First-principles data

Ni3Nb2S8 (space group Pbam, orthorhombic) was studied in r²SCAN, where its unit cell volume equals 491.9 Å³ and its number of formula units Z equals 2.
spinel magnesium indium sulfide was studied in r²SCAN, where its volume of the conventional unit cell equals 1260 Å³ and its number of formula units Z equals 8.
magnesium tantalate (space group P-31m, trigonal) was studied in r²SCAN, where its unit cell volume (Z = 1) equals 104.9 Å³ and its volume per atom equals 11.66 Å³.
Within r2SCAN0, downeyite (selenium dioxide) is found to have a unit cell volume (Z = 8) of 354.2 Å³ and a volume per atom of 14.76 Å³.
VTaC2 (space group P-6, hexagonal) was studied in PBEsol, where its volume of the conventional unit cell (12 atoms) equals 126.1 Å³.
Lu4SiGe3O14 (space group R-3m, rhombohedral) was studied in PBEsol, where its conventional cell volume (hexagonal axes, 66 atoms) equals 692.9 Å³ and its volume per atom equals 10.50 Å³.
Within HSE06, Zn4H2SCl4 (space group P3m1) is found to have a conventional cell volume (33 atoms) of 795.6 Å³.
Within PBEsol, SrCaSnPbTe4 (space group P2/m) is found to have a volume of the conventional unit cell of 266.7 Å³, a number of atoms in the cell of 8 and a volume per atom of 33.33 Å³.
Within r²SCAN, NiIrSr2O6 (space group I4/m, tetragonal) is found to have a unit-cell volume (20 atoms) of 241.4 Å³ and a volume per atom of 12.07 Å³.
tin monosulfide (space group P3m1, trigonal) was studied in r2SCAN+rVV10, where its conventional cell volume equals 55.32 Å³ and its number of atoms in the cell equals 2.
Within LDA, ZnHfN2 (space group P3m1) is found to have a cell volume V of 46.34 Å³, a number of atoms in the cell of 4 and a volume per atom of 11.59 Å³.
Within PET-MAD-S 1.6 (machine-learned potential), Mo2As2O (space group R-3m, rhombohedral) is found to have a unit-cell volume (hexagonal axes) of 298.6 Å³, a number of atoms in the cell of 15 and a volume per atom of 19.91 Å³.